Na$_6$Ag$_7$ [R-3m, #166] by DFT-r2SCAN -> conventional cell volume (hexagonal axes) 855.7 Å³, number of formula units Z 3
NbPt8 [I4/mmm] by DFT-r2SCAN -> conventional cell volume 277.6 Å³, number of atoms in the cell 18, volume per atom 15.42 Å³
YPt2Sn [P63/mmc] by r2SCAN+rVV10 -> conventional cell volume (Z = 2) 159.4 Å³, volume per atom 19.92 Å³
SnCo$_3$Ge$_2$ [P6/mmm, #191] by DFT (LDA) -> conventional cell volume (Z = 1) 83.19 Å³
HfNi$_3$Pt$_4$ [I4/mmm, #139] by DFT-r2SCAN -> conventional cell volume (16 atoms) 226.2 Å³
GaInN2 [Pmn21] by PET-MAD-S 1.6 (machine-learned potential) -> conventional cell volume 106.8 Å³, number of formula units Z 2
TaTe4 [P4/mcc] by SCAN -> conventional cell volume (Z = 2) 297.0 Å³
Na$_2$SrAsF [P4/mmm, #123] by MS2 -> conventional cell volume (5 atoms) 105.4 Å³, volume per atom 21.09 Å³
CuInHfO$_4$ [R3m, #160] by DFT-r2SCAN -> conventional cell volume (hexagonal axes) 304.1 Å³, number of formula units Z 3
Nd$_4$InSbS$_9$ [P4$_3$2$_1$2, #96] by SCAN -> conventional cell volume (Z = 8) 2896 Å³, volume per atom 24.13 Å³
platinum diboride (PtB$_2$) [Pmmn, #59] by DFT-r2SCAN -> conventional cell volume 59.88 Å³, number of formula units Z 2
CoSiN2 [P63/mmc] by vdW-DF2 -> conventional cell volume (8 atoms) 83.91 Å³
Ca$_2$Sn$_2$Se$_3$S [I4/mmm, #139] by B3PW91 -> conventional cell volume 420.8 Å³, number of formula units Z 2, volume per atom 26.30 Å³
Ba2Pt3RuO12 [R-3m] by DFT-r2SCAN -> conventional cell volume (hexagonal axes) 746.8 Å³, number of atoms in the cell 54
ScVB$_4$ [P6/mmm, #191] by PET-MAD-S 1.6 (machine-learned potential) -> conventional cell volume (6 atoms) 52.91 Å³
AgZnNbO$_4$ [I-4, #82] by DFT-r2SCAN -> conventional cell volume 230.6 Å³, number of formula units Z 2